Computed values

r2SCAN+U run on Sm2CoPdO6 [P21/c] finished: M_tot (excl. 4f) = 0.00 μB per formula unit